DFT results

1. triclinic MnRuO3(SO4) (space group P-1): HSE06+D3 net moment per formula unit 0.00 μB